Computed values

Calculations on Ga<sub>3</sub>InSe<sub>8</sub>Tl<sub>4</sub> (P3m1) with r2SCAN+D3(BJ) yield a conventional cell volume of 450.0 Å³, a number of formula units Z of 1 and a volume per atom of 28.12 Å³.